r2SCAN run on Co3Pd2 (space group P4/mmm) finished: unit cell volume = 126.7 Å³, number of formula units Z = 2
vdW-DF2 run on alpha-stannous selenide finished: unit cell volume = 265.7 Å³, number of atoms in the cell = 8
r2SCAN run on InGaPAs (space group No. 26) finished: unit cell volume = 193.2 Å³, number of formula units Z = 2
vdW-DF-cx run on TaSiSb (space group P4/nmm) finished: unit cell volume = 108.2 Å³, number of atoms in the cell = 6
r2SCAN run on Mg2PbGeSb4 (space group No. 82) finished: unit-cell volume (16 atoms) = 542.1 Å³
r2SCAN run on lutetium gallium oxide (LuGaO3) (space group No. 185) finished: cell volume (Z = 6) = 354.0 Å³, volume per atom = 11.80 Å³
r2SCAN run on Zr3Ta (space group Pmmn) finished: unit-cell volume = 174.2 Å³, number of atoms in the cell = 8, volume per atom = 21.78 Å³
HSE06+D3(BJ) run on zirconium titanium sulfide (ZrTiS4) (space group No. 10) finished: unit cell volume = 117.7 Å³, number of formula units Z = 1, volume per atom = 19.61 Å³
r2SCAN run on strontium zirconium tin oxide (Sr2ZrSnO6) (space group No. 124) finished: volume of the conventional unit cell (Z = 2) = 271.9 Å³
PBEsol run on Ti2BSn (space group No. 194) finished: unit cell volume (Z = 2) = 124.5 Å³
r2SCAN run on europium cobalt phosphide (EuCo2P2) (space group No. 139) finished: volume of the conventional unit cell (Z = 2) = 154.2 Å³
r2SCAN run on barium calcium copper oxide (Ba2CaCu4O8) (space group No. 65) finished: volume of the conventional unit cell (30 atoms) = 401.7 Å³